tetragonal NiPd₆Zn₂ (space group P4₂/mnm) / r²SCAN / saturation magnetization 0.12 T / spin polarisation at the Fermi level -41 %
shcherbinaite (vanadium(V) oxide), vanadium self-interstitial / r²SCAN+rVV10 with HSE06 band edges / number of unpaired electrons in the +5 charge state 0.00 / number of unpaired electrons in the +3 charge state 2 / number of unpaired electrons in the +2 charge state 3
rhombohedral LaAuO₂ (space group R3̄m), +1.5% biaxial strain in (0001), no Poisson relaxation / MACE-MPA-0 (machine-learned potential) (remark: without LO-TO splitting) / highest phonon wavenumber at q = 0 (without LO–TO splitting) 576 cm^-1
orthorhombic Y₃MoB₇ (space group Cmcm) / r²SCAN / d_NN(B–B) 1.80 Å / shortest Mo–B bond length 2.33 Å / shortest Y–B bond length 2.64 Å
tetragonal MgBeSn₂P₄ (space group I4̄) / r²SCAN (remark: signs depend on the cell's orientation) / electronic contribution to the Pockels coefficient r63 -2.00 pm/V / electronic contribution to the Pockels coefficient r41 -1.99 pm/V / electronic contribution to the Pockels coefficient r13 -0.93 pm/V / electronic contribution to the Pockels coefficient r51 -0.92 pm/V
Co2TaAl (space group Fm-3m) / r²SCAN / E_form -0.50 eV per atom
monoclinic InSbS (space group Cm) / r²SCAN+rVV10 / bulk interlayer spacing 6.46 Å / d_min (interlayer, atom to atom) 3.42 Å
tetragonal Hg₂GeSe₄ (space group I4̄) / r²SCAN+rVV10 / avg. on-site spring constant k of Hg 65 N/m / avg. on-site spring constant k of Ge 204 N/m / avg. on-site spring constant k of Se 115 N/m
tetragonal Sr₂Sc₄As₃O₂ (space group I4/mmm) / r²SCAN / average volume per atom 19.9 Å³/atom
Si₄N₂O₅ glass, antisite O on the N site (O_N), mean across sites, Fermi energy at the valence band edge, with molecular O₂ and molecular N₂ as reference states / HSE (remark: this method failed its lab check in oxides; a learned potential made the glass; HSE06 spreads holes too much in silica; a lower structure may be missing; the carrier often lies away from the defect) / defect formation energy (q = -1) 2.53 eV
InSe(0001) (P6₃/mmc)/Bi₂Se₃(0001) stack / r²SCAN+rVV10 / work of interfacial separation 0.28 J/m2 / shortest nearest-neighbour distance across the interface 3.69 Å / interface dipole -0.02 eV
trigonal HfPt₂Se₅Te (space group P3m1), -2.4% biaxial strain in (0001), no Poisson relaxation / rev-vdW-DF2 / density of states within about 0.2 eV of the Fermi energy 0.113 states/eV per atom
monoclinic Pb₂TeSe₄S₂ (space group C2) / r²SCAN (remark: doubtful: it includes the strain energy of another functional's geometry) / E_form -0.12 eV per atom
orthorhombic GdCoC₂ (space group Amm2) / r²SCAN / wavelength at the reflectance minimum 610 nm / dip reflectivity R_dip 37 %
tetragonal TaNbMn (space group I4mm) / r²SCAN / shortest Ta–Mn bond length 2.65 Å / shortest Nb–Mn bond length 2.66 Å
rhombohedral silver bismuth telluride (space group R3̄m) / r²SCAN+rVV10 (remark: has imaginary modes; may be too low, without LO-TO splitting) / upper limit of the phonon spectrum 138 cm^-1